Calculated properties

## Na3AsP2H18 (P-3m1, #164)
PET-MAD-S 1.6 (machine-learned potential) results
cell volume V: 219.3 Å³
number of formula units Z: 1

## NbSiAs (P4/nmm, #129)
r²SCAN results
unit cell volume (6 atoms): 97.20 Å³